At the DFT-r2SCAN level, WNi12Ge3 in P4/mmm shows an energy above hull of 26 meV/atom, a cohesive energy of 4.89 eV/atom, a states at Fermi level of 0.58 per eV per atom, an unenhanced Sommerfeld coefficient of 21.9 mJ/(mol K²), a density of 10.25 g/cm³ and a formation energy with spin-orbit coupling of -0.174 eV/atom.
According to DFT-r2SCAN, Y₇C₂Sb₃ in Cmmm, no. 65 has an energy above hull of 94 meV/atom, a cohesive energy of 5.14 eV/atom, a states at Fermi level of 0.53 per eV per atom, an unenhanced Sommerfeld coefficient of 14.9 mJ/(mol K²), a density of 5.80 g/cm³ and a formation energy with spin-orbit coupling of -0.834 eV/atom.
At the DFT-r2SCAN level, LaYZnAl in F-43m shows an energy above hull of 47 meV/atom, a cohesive energy of 3.66 eV/atom, a states at Fermi level of 0.68 per eV per atom, an unenhanced Sommerfeld coefficient of 6.40 mJ/(mol K²) and a density of 5.25 g/cm³.
At the DFT-r2SCAN level, Y₂AuZn₃Al₄ in P4̄m2, no. 115 shows an energy above hull of 38 meV/atom, a cohesive energy of 3.56 eV/atom, a states at Fermi level of 0.31 per eV per atom, an unenhanced Sommerfeld coefficient of 7.3 mJ/(mol K²), a density of 6.08 g/cm³ and a formation energy with spin-orbit coupling of -0.524 eV/atom.
At the DFT-r2SCAN level, BaMgAu2Si2 in P-3m1 shows an energy above hull of 51 meV/atom, a cohesive energy of 3.84 eV/atom, a states at Fermi level of 0.43 per eV per atom, an unenhanced Sommerfeld coefficient of 6.06 mJ/(mol K²), a density of 7.83 g/cm³ and a formation energy with spin-orbit coupling of -0.546 eV/atom.
At the DFT-r2SCAN level, Sr₂Ag₃Zn in Fmmm, no. 69 shows an energy above hull of 14 meV/atom, a cohesive energy of 2.55 eV/atom, a states at Fermi level of 0.50 per eV per atom, an unenhanced Sommerfeld coefficient of 7.08 mJ/(mol K²) and a density of 5.92 g/cm³.
According to DFT-r2SCAN, MgHfCo₂ in P4/mmm, no. 123 has an energy above hull of 118 meV/atom, a cohesive energy of 4.49 eV/atom, a states at Fermi level of 0.26 per eV per atom, an unenhanced Sommerfeld coefficient of 2.48 mJ/(mol K²), a density of 9.11 g/cm³ and a formation energy with spin-orbit coupling of -0.112 eV/atom.
According to DFT-r2SCAN, Sc₆Fe₂Rh in Immm, no. 71 has an energy above hull of 85 meV/atom, a cohesive energy of 4.55 eV/atom, a states at Fermi level of 0.85 per eV per atom, an unenhanced Sommerfeld coefficient of 18.09 mJ/(mol K²) and a density of 4.60 g/cm³.